Simulation summary

1. beryllium gallium telluride (BeGa5Te6) in Cm, monoclinic: r2SCAN unit cell volume (Z = 2) 713.0 Å³
2. Cu2SSe in P-6m2: PBE unit cell volume (4 atoms) 64.63 Å³, volume per atom 16.16 Å³
3. potassium barium oxide (K2BaO2) in P-3m1, trigonal: r2SCAN unit cell volume (Z = 1) 106.2 Å³
4. iron nickel germanide (FeNiGe4) in Cmmm, orthorhombic: PET-OMat-S (machine-learned potential) unit cell volume 207.4 Å³, number of atoms in the cell 12
5. Heusler SnVNi2: OFR2 unit cell volume 215.2 Å³, number of atoms in the cell 16, volume per atom 13.45 Å³
6. silver vanadium fluoride (Ag6V2F9) in P-1, triclinic: r²SCAN+U unit cell volume 478.7 Å³, number of atoms in the cell 34
7. MgZn5STe3Se2 in Pm: PBEsol unit cell volume (12 atoms) 301.1 Å³
8. zinc bismuth fluoride (ZnBi2F12) in P-1, triclinic: r²SCAN+D3(BJ) unit cell volume (15 atoms) 204.0 Å³
9. Ag: PBE unit cell volume (4 atoms) 71.38 Å³
10. lead mercury sulfide (Pb3Hg2S5) in C2/m, monoclinic: vdW-DF-cx unit cell volume (Z = 2) 480.9 Å³, volume per atom 24.05 Å³
11. NH4AlCl4 in I41/a, tetragonal: r²SCAN+rVV10 unit cell volume (Z = 4) 688.4 Å³, volume per atom 17.21 Å³
12. TiW5Al2 in P-4m2: EAM (force field) unit cell volume 135.9 Å³, number of atoms in the cell 8, volume per atom 16.98 Å³
13. Ti-Nb-V-W compound TiNbVW in F-43m, cubic: HSE06 unit cell volume (Z = 4) 252.3 Å³
14. Be3Hg3Se4Te2 in P3m1, trigonal: r²SCANh unit cell volume (Z = 1) 296.0 Å³
15. Ti-Nb-Pb compound TiNb2Pb in P42/mmc, tetragonal: HISS unit cell volume (Z = 2) 150.1 Å³
16. hafnium tin sulfide (Hf3Sn2S8) in R-3m, rhombohedral: PBE unit cell volume (hexagonal axes, 39 atoms) 1030 Å³